Q: What does r²SCAN+rVV10 give for a SrMg (110) [Pm-3m]/AlN (10-10) [P6_3mc] junction (remark: this method failed a lab check: work of separation)?
A: The W_sep is 1.52 J/m².